First-principles data

Calculations on HfRhPtCu (#47) with r²SCAN yield a per-atom electron population of the occupied Hf(5d) states of 2.9, a centre of gravity of the occupied Hf 5d states with respect to the Fermi energy of -4.14 eV, a per-atom electron population of the occupied Rh(4d) states of 8.4, a centre of gravity of the occupied Rh 4d states with respect to the Fermi energy of -3.23 eV, a per-atom electron population of the occupied Pt(5d) states of 9.0 and a centre of gravity of the occupied Pt 5d states with respect to the Fermi energy of -4.42 eV. Calculations on Rb2S (Pnma) with r2SCAN+rVV10 yield a per-atom electron population of the occupied Rb(4p) states of 6.0, a normalized first moment of the occupied Rb 4p projected density of states about the VBM of -10.81 eV, a per-atom electron population of the occupied S(3p) states of 5.4 and a normalized first moment of the occupied S 3p projected density of states about the VBM of -0.37 eV. With r²SCAN, we obtain for Mg5Pd (#65) a per-atom electron population of the occupied Pd(4d) states of 9.7 and a centre of gravity of the occupied Pd 4d states with respect to the Fermi energy of -3.16 eV. With r²SCAN, we obtain for Cu2Ag5 (#139) a per-atom electron population of the occupied Cu(3d) states of 9.8, a centre of gravity of the occupied Cu 3d states with respect to the Fermi energy of -2.79 eV, a per-atom electron population of the occupied Ag(4d) states of 9.9 and a centre of gravity of the occupied Ag 4d states with respect to the Fermi energy of -4.84 eV. Calculations on D019 ZrNi3 (P63/mmc) with r²SCAN yield a per-atom electron population of the occupied Zr(4d) states of 3.3, a centre of gravity of the occupied Zr 4d states with respect to the Fermi energy of -3.09 eV, a per-atom electron population of the occupied Ni(3d) states of 8.8 and a centre of gravity of the occupied Ni 3d states with respect to the Fermi energy of -2.21 eV. Calculations on TiMnRuSi (#216) with r²SCAN yield a per-atom electron population of the occupied Si(3p) states of 3.0 and a centre of gravity of the occupied Si 3p states with respect to the Fermi energy of -4.46 eV. Calculations on LaSc2Cu (#123) with r²SCAN yield a per-atom electron population of the occupied Cu(3d) states of 9.7 and a centre of gravity of the occupied Cu 3d states with respect to the Fermi energy of -3.42 eV. Calculations on lead metaantimonate (#162) with r²SCAN yield a per-atom electron population of the occupied Pb(6s) states of 1.9, a normalized first moment of the occupied Pb 6s projected density of states about the VBM of -5.24 eV, a per-atom electron population of the occupied Pb(6p) states of 0.8, a normalized first moment of the occupied Pb 6p projected density of states about the VBM of -3.45 eV, a per-atom electron population of the occupied Sb(5s) states of 0.7 and a normalized first moment of the occupied Sb 5s projected density of states about the VBM of -8.56 eV. Calculations on Ti5Fe4In (P4/mmm) with r²SCAN yield a per-atom electron population of the occupied Ti(3d) states of 2.9, a centre of gravity of the occupied Ti 3d states with respect to the Fermi energy of -1.91 eV, a per-atom electron population of the occupied Fe(3d) states of 6.9, a centre of gravity of the occupied Fe 3d states with respect to the Fermi energy of -2.09 eV, a per-atom electron population of the occupied In(5s) states of 1.1 and a centre of gravity of the occupied In 5s states with respect to the Fermi energy of -6.25 eV. Calculations on ordered Ta2.5Nb0.5Ir (#115) with r²SCAN yield a per-atom electron population of the occupied Ta(5d) states of 4.0, a centre of gravity of the occupied Ta 5d states with respect to the Fermi energy of -2.62 eV, a per-atom electron population of the occupied Nb(4d) states of 4.3, a centre of gravity of the occupied Nb 4d states with respect to the Fermi energy of -2.60 eV, a per-atom electron population of the occupied Ir(5d) states of 7.8 and a centre of gravity of the occupied Ir 5d states with respect to the Fermi energy of -3.73 eV. With r²SCAN, we obtain for Zn9GaAl2 (#123) a per-atom electron population of the occupied Al(3p) states of 3.3 and a centre of gravity of the occupied Al 3p states with respect to the Fermi energy of -4.23 eV. With r²SCAN, we obtain for L10 iron platinum (#123) a per-atom electron population of the occupied Fe(3d) states of 6.5, a centre of gravity of the occupied Fe 3d states with respect to the Fermi energy of -3.30 eV, a per-atom electron population of the occupied Pt(5d) states of 9.0 and a centre of gravity of the occupied Pt 5d states with respect to the Fermi energy of -3.79 eV. Calculations on Bi3Al5O12 (#230) with r²SCAN yield a per-atom electron population of the occupied O(2p) states of 5.1 and a normalized first moment of the occupied O 2p projected density of states about the VBM of -3.17 eV. Calculations on AgVTeO5 (#14) with r²SCAN yield a per-atom electron population of the occupied Ag(4d) states of 9.9, a normalized first moment of the occupied Ag 4d projected density of states about the VBM of -1.13 eV, a per-atom electron population of the occupied V(3d) states of 3.0, a normalized first moment of the occupied V 3d projected density of states about the VBM of -3.81 eV, a per-atom electron population of the occupied Te(5s) states of 1.4 and a normalized first moment of the occupied Te 5s projected density of states about the VBM of -8.67 eV. With r²SCAN, we obtain for MgAs4 (#92) a per-atom electron population of the occupied As(4s) states of 1.7, a normalized first moment of the occupied As 4s projected density of states about the VBM of -10.61 eV, a per-atom electron population of the occupied As(4p) states of 3.5 and a normalized first moment of the occupied As 4p projected density of states about the VBM of -2.98 eV. Calculations on TiPt12Sn3 (#123) with r²SCAN yield a per-atom electron population of the occupied Sn(5p) states of 2.5 and a centre of gravity of the occupied Sn 5p states with respect to the Fermi energy of -5.54 eV.